Computed values

With r2SCAN, we obtain for ZrIn2BaF8 (space group P2/m) an electrons per atom (filled shells, Ba 5p) of 5.9, a band centre from the valence band top (filled shells, Ba 5p) of -11.60 eV, an electrons per atom (filled shells, In 5s) of 1.8, a band centre from the valence band top (filled shells, In 5s) of -1.60 eV, an electrons per atom (filled shells, In 5p) of 0.4 and a band centre from the valence band top (filled shells, In 5p) of -4.20 eV.
With r2SCAN, we obtain for MnAsS (space group P21/c) an electrons per atom (filled shells, S 3p) of 4.7 and a band centre from the Fermi level (filled shells, S 3p) of -4.67 eV.
With r²SCAN+rVV10, we obtain for Ba6As2PTe (space group P21/c) an electrons per atom (filled shells, P 3p) of 5.0, a band centre from the Fermi level (filled shells, P 3p) of -2.05 eV, an electrons per atom (filled shells, Te 5s) of 1.9, a band centre from the Fermi level (filled shells, Te 5s) of -11.50 eV, an electrons per atom (filled shells, Te 5p) of 5.4 and a band centre from the Fermi level (filled shells, Te 5p) of -3.38 eV.
Calculations on InNi9Ti2 (space group P4/mmm) with r2SCAN yield an electrons per atom (filled shells, Ti 3d) of 2.9, a band centre from the Fermi level (filled shells, Ti 3d) of -2.67 eV, an electrons per atom (filled shells, Ni 3d) of 8.9, a band centre from the Fermi level (filled shells, Ni 3d) of -1.91 eV, an electrons per atom (filled shells, In 5s) of 1.3 and a band centre from the Fermi level (filled shells, In 5s) of -6.64 eV.
Calculations on Bi8Au3Ni (space group R-3) with r²SCAN+rVV10 yield an electrons per atom (filled shells, Bi 6p) of 3.2 and a band centre from the Fermi level (filled shells, Bi 6p) of -2.95 eV.
Calculations on Bi2Ca2Sr2O (space group I4/mmm) with r²SCAN+rVV10 yield an electrons per atom (filled shells, Bi 6s) of 1.8, a band centre from the valence band top (filled shells, Bi 6s) of -9.97 eV, an electrons per atom (filled shells, Bi 6p) of 5.0, a band centre from the valence band top (filled shells, Bi 6p) of -1.38 eV, an electrons per atom (filled shells, O 2p) of 5.4 and a band centre from the valence band top (filled shells, O 2p) of -3.60 eV.
Calculations on AgHgF3 (space group R3c) with r2SCAN yield an electrons per atom (filled shells, Ag 4d) of 9.9, a band centre from the valence band top (filled shells, Ag 4d) of -0.83 eV, an electrons per atom (filled shells, Hg 5d) of 9.9, a band centre from the valence band top (filled shells, Hg 5d) of -4.84 eV, an electrons per atom (filled shells, F 2p) of 5.7 and a band centre from the valence band top (filled shells, F 2p) of -3.41 eV.
With r2SCAN, we obtain for AlAgBa (space group C2/m) an electrons per atom (filled shells, Ba 5p) of 6.0, a band centre from the Fermi level (filled shells, Ba 5p) of -14.09 eV, an electrons per atom (filled shells, Ag 4d) of 9.8, a band centre from the Fermi level (filled shells, Ag 4d) of -5.11 eV, an electrons per atom (filled shells, Al 3p) of 2.8 and a band centre from the Fermi level (filled shells, Al 3p) of -2.10 eV.
With r2SCAN, we obtain for Ga2Zn4Ti3 (space group C2/m) an electrons per atom (filled shells, Ga 4p) of 3.2 and a band centre from the Fermi level (filled shells, Ga 4p) of -3.15 eV.
Calculations on Al2Sc6ON (space group Fm-3m) with r2SCAN yield an electrons per atom (filled shells, N 2p) of 4.2 and a band centre from the Fermi level (filled shells, N 2p) of -4.73 eV.
Calculations on PtCoAgO4 (space group Imma) with r²SCAN+U yield an electrons per atom (filled shells, Ag 4d) of 9.8, a band centre from the valence band top (filled shells, Ag 4d) of -1.97 eV, an electrons per atom (filled shells, Co 3d) of 7.2, a band centre from the valence band top (filled shells, Co 3d) of -2.60 eV, an electrons per atom (filled shells, Pt 5d) of 7.7 and a band centre from the valence band top (filled shells, Pt 5d) of -3.95 eV.
With r2SCAN, we obtain for Pd2Sr5 (space group C2/c) an electrons per atom (filled shells, Pd 4d) of 9.7 and a band centre from the Fermi level (filled shells, Pd 4d) of -2.78 eV.